Q: What does r2SCAN meta-GGA give for tetragonal Cr2Pt9Ga (P4/mmm, no. 123)?
A: The site-projected magnetic moment of Cr is 3.09 Bohr magnetons.

Task: estimate the r2SCAN+U result for phosphophyllite (Zn2Fe(PO4)2·4H2O).
Answer: site-projected magnetic moment of Fe 3.53 Bohr magnetons

Q: What does r2SCAN meta-GGA give for orthorhombic La6Zn2Ga (Fmmm, no. 69)?
A: The site-projected magnetic moment of Zn is -0.08 Bohr magnetons and the site-projected magnetic moment of Ga is -0.06 Bohr magnetons.

Task: estimate the r2SCAN+U result for triclinic FeTi4(PO4)6 (P-1, no. 2).
Answer: site-projected magnetic moment of Fe 3.56 Bohr magnetons

Q: What does r2SCAN meta-GGA give for tetragonal Ti5NbSb2 (P-4m2, no. 115)?
A: The site-projected magnetic moment of Nb is -0.10 Bohr magnetons and the site-projected magnetic moment of Sb is -0.04 Bohr magnetons.

Q: What does r2SCAN meta-GGA give for rhombohedral ScZr3Al8 (R3m, no. 160)?
A: The site-projected magnetic moment of Sc is 0.07 Bohr magnetons.

Q: What does r2SCAN meta-GGA give for ScCoGe (P-62m)?
A: The site-projected magnetic moment of Sc is -0.03 Bohr magnetons.

Task: estimate the r2SCAN meta-GGA result for tetragonal Fe2Ir3Zn (P4/mmm, no. 123).
Answer: site-projected magnetic moment of Fe 3.43 Bohr magnetons

Q: What does r2SCAN meta-GGA give for Ni4Rh4Cu (I4/mmm)?
A: The site-projected magnetic moment of Ni is 0.93 Bohr magnetons, the site-projected magnetic moment of Rh is 0.94 Bohr magnetons and the site-projected magnetic moment of Cu is 0.09 Bohr magnetons.

Task: estimate the r2SCAN meta-GGA result for CrFe3 (Pm-3n).
Answer: site-projected magnetic moment of Cr -2.42 Bohr magnetons and site-projected magnetic moment of Fe 2.76 Bohr magnetons

Task: estimate the r2SCAN meta-GGA result for orthorhombic Ni3RhIr2 (Fddd, no. 70).
Answer: site-projected magnetic moment of Rh 0.09 Bohr magnetons and site-projected magnetic moment of Ir 0.05 Bohr magnetons

Task: estimate the r2SCAN meta-GGA result for monoclinic CoPdAs6 (C2/m, no. 12).
Answer: site-projected magnetic moment of Co 0.32 Bohr magnetons and site-projected magnetic moment of Pd 0.05 Bohr magnetons

Q: What does r2SCAN meta-GGA give for hexagonal PuAgGa (P-6m2, no. 187)?
A: The site-projected magnetic moment of Pu is 5.11 Bohr magnetons and the site-projected magnetic moment of Ga is -0.08 Bohr magnetons.

Task: estimate the r2SCAN+rVV10 result for monoclinic CrHfSe4 (P2/m, no. 10).
Answer: site-projected magnetic moment of Cr 2.73 Bohr magnetons

Task: estimate the r2SCAN meta-GGA result for cubic PdCr2S4 (Fd-3m, no. 227).
Answer: site-projected magnetic moment of Pd -0.46 Bohr magnetons, site-projected magnetic moment of Cr 2.64 Bohr magnetons and site-projected magnetic moment of S -0.16 Bohr magnetons

Task: estimate the r2SCAN+rVV10 result for K2AgEuCl6 (R-3m).
Answer: site-projected magnetic moment of Ag -0.14 Bohr magnetons, site-projected magnetic moment of Eu 6.27 Bohr magnetons and site-projected magnetic moment of Cl -0.04 Bohr magnetons